| crystal | space group | case | functional | result |
|---|---|---|---|---|
| V0.75Nb1.25O5 | C2/c | random alloy | DFT-HSE06 | computed band gap with spin-orbit coupling 3.19 eV; computed least direct gap 3.45 eV; computed gap bowing 1.49 eV |
| InCr2Te4 | Fd-3m | - | r2SCAN+rVV10 | computed band gap with spin-orbit coupling 0.00 eV |
| Hf4SnTe5 | C2/m | - | r2SCAN+rVV10 | computed band gap with spin-orbit coupling 0.00 eV |
| Ba0.214Sr1.786In2O5 | Ima2 | random alloy | DFT-HSE06 | computed band gap with spin-orbit coupling 2.30 eV; computed least direct gap 2.30 eV; computed gap bowing -0.12 eV |
| VAu2Zn | P4/mmm | - | DFT-r2SCAN | computed band gap with spin-orbit coupling 0.00 eV |
| Cr7Te8 | C2/m | - | DFT-r2SCAN | computed band gap with spin-orbit coupling 0.00 eV |
| PbMg23Zn8S32 | P-42m | - | r2SCANh | computed band gap with spin-orbit coupling 2.79 eV; density 2.71 g/cm³; energy above competing phases 52 meV/atom |
| CdS0.364Se0.636 | P63mc | random alloy | DFT-HSE06 | computed band gap with spin-orbit coupling 1.68 eV; computed gap bowing 0.20 eV; bowing with spin-orbit coupling 0.26 eV |
| Zn0.114Mg0.886Te | P63mc | disordered solid solution | DFT-HSE06 | computed band gap with spin-orbit coupling 2.91 eV; computed gap bowing 0.86 eV |
| La1.5Y0.5O3 | Ia-3 | disordered solid solution | DFT-HSE06 | computed band gap with spin-orbit coupling 4.99 eV; computed least direct gap 5.17 eV; computed gap bowing 0.60 eV |
| CuSbAs2 | I-42d | - | DFT-HSE06 | computed band gap with spin-orbit coupling 0.00 eV |
| Sr2Cu2Sn | C2/c | - | DFT-r2SCAN | computed band gap with spin-orbit coupling 0.00 eV |